First-principles data

trigonal Sr₂Bi₂Se₅ (space group P3̄m1) / Boltzmann equation in r2SCAN+rVV10 / off-diagonal share of the lattice thermal conductivity at 300 K from r2SCAN Boltzmann transport: 10.60 % / ratio of maximum to minimum directional lattice thermal conductivity at 300 K from the Boltzmann transport equation with the r2SCAN functional: 3.41 / κ_lat along the lowest-conductivity axis (T = 300 K, r2SCAN+rVV10): 0.75 W m-1 K-1 / mean relative phonon linewidth at 300 K (dispersion-corrected r2SCAN): 2.3 % / lattice thermal conductivity (κxx + κyy + κzz)/3 at 300 K (r2SCAN, BTE): 1.96 W m-1 K-1
orthorhombic Te₂SO₇ (space group Pmn2₁) / Boltzmann equation in r2SCAN+rVV10 / off-diagonal share of the lattice thermal conductivity at 300 K from r2SCAN Boltzmann transport: 15.00 % / ratio of maximum to minimum directional lattice thermal conductivity at 300 K from the Boltzmann transport equation with the r2SCAN functional: 1.40 / r2SCAN BTE phonon thermal conductivity κph in the direction of poorest heat conduction at 300 K: 1.49 W m-1 K-1 / mean relative phonon linewidth at 300 K (BTE, r2SCAN): 3.10 % / average κ_lat (r2SCAN+vdW, 300 K): 1.74 W m-1 K-1
Y4CuI5 (space group C2/m) / Boltzmann equation in r2SCAN / off-diagonal share of the lattice thermal conductivity at 300 K from r2SCAN Boltzmann transport: 6.69 % / mean relative phonon linewidth at 300 K (BTE, r2SCAN): 2.09 %
1T-ZrSe2 (space group P-3m1) / Boltzmann equation in r2SCAN+rVV10 / off-diagonal share of the lattice thermal conductivity at 300 K from r2SCAN Boltzmann transport: 1.00 % / ratio of maximum to minimum directional lattice thermal conductivity at 300 K from the Boltzmann transport equation with the r2SCAN functional: 4.97 / r2SCAN BTE phonon thermal conductivity κph in the direction of poorest heat conduction at 300 K: 2.22 W m-1 K-1 / mean relative phonon linewidth at 300 K (BTE, r2SCAN): 1.80 % / average κ_lat (r2SCAN+vdW, 300 K): 8.1 W m-1 K-1